1. MnCoPdNi in Pmm2: MACE-MPA-0 (machine-learned potential) volume of the conventional unit cell (4 atoms) 51.64 Å³
2. RhAl4Ge in I4_1/amd: MACE-MPA-0 (machine-learned potential) cell volume 427.7 Å³, number of formula units Z 4, volume per atom 17.82 Å³
3. InGa2N2As in P3m1: PET-OMat-S (machine-learned potential) unit cell volume 100.9 Å³, number of atoms in the cell 6
4. K3RhF6 in Fm-3m: r²SCAN unit cell volume (Z = 4) 687.6 Å³, volume per atom 17.19 Å³
5. rutile GeO2: LAK unit-cell volume (6 atoms) 56.72 Å³
6. MnAl in C2/m: r²SCAN unit cell volume (Z = 14) 392.0 Å³, volume per atom 14.00 Å³
7. AgCdVO4 in P1: r²SCAN unit cell volume 195.6 Å³, number of formula units Z 2
8. K2Na3H5 in C2/m: r²SCAN+SOC unit-cell volume 346.2 Å³, number of formula units Z 2, volume per atom 17.31 Å³
9. CrMo3Ru2 in R-3m: AM05 cell volume V (hexagonal axes) 256.9 Å³, number of atoms in the cell 18
10. SiSe2 in I-4: r²SCAN cell volume (42 atoms) 1903 Å³, volume per atom 45.31 Å³
11. Ag2HfCl6 in P-31m: vdW-DF2 unit-cell volume 248.5 Å³, number of formula units Z 1
12. VBiTe in Pmn2_1: SevenNet-0 (machine-learned potential) (remark: not the ground state) unit-cell volume (Z = 2) 153.0 Å³
13. Ti2InN in R-3m: AM05 cell volume (hexagonal axes, 12 atoms) 169.7 Å³, volume per atom 14.14 Å³
14. cuprite Cu2O: vdW-DF3-opt1 unit cell volume 76.02 Å³, number of formula units Z 2
15. YB3C3 in R-3c: r²SCAN conventional cell volume (hexagonal axes, Z = 6) 480.1 Å³
16. Ag2ZnSiSe4 in Pc: PBEsol volume of the conventional unit cell (Z = 2) 375.9 Å³
17. Hf2GaC in R-3m: r²SCAN conventional cell volume (hexagonal axes) 193.5 Å³, number of atoms in the cell 12, volume per atom 16.12 Å³
18. K3AuO in Pm-3m: r²SCAN conventional cell volume 142.9 Å³, number of atoms in the cell 5, volume per atom 28.59 Å³
19. Rb2AgNbS4 in Fddd: r²SCAN cell volume 1932 Å³, number of atoms in the cell 64
20. InBN2 in P-6m2: rev-vdW-DF2 cell volume 48.34 Å³, number of formula units Z 1
21. BiRhTe in Pmn2_1: r²SCAN unit cell volume (Z = 2) 147.1 Å³
22. Ga3InAs3Sb in Cm: PBE+D3(BJ) (remark: doubtful: the cell isn't fully relaxed) volume of the conventional unit cell (16 atoms) 414.5 Å³
23. Cu4ZrSe4 in P-43m: HSE06 unit cell volume (9 atoms) 192.4 Å³
24. Cu4Ge3SiO12 in Pmm2: r²SCAN+U+rVV10 cell volume V (20 atoms) 230.8 Å³